{"compound": "wurtzite AlN", "system": "H_i migration, charge state +1", "method": "HSE06", "remark": "this method missed its lab check", "(0 0 1) in-plane migration barrier [eV]": 0.94}
{"compound": "Si", "space_group": "Fd-3m", "system": "Bi migration by the vacancy mechanism, diamond-cubic, on Si's site, paired with a vacancy of Si, charge -1, unpaired electrons: 2", "method": "r2SCAN", "remark": "If the spin changes on the way, to 0 unpaired electrons, the barrier in r2SCAN could be as low as 1.65 eV; If the spin changes on the way, to 0 unpaired electrons, the barrier in HSE06 could be as low as 1.52 eV", "E_mig for 3D diffusion [eV]": 1.94}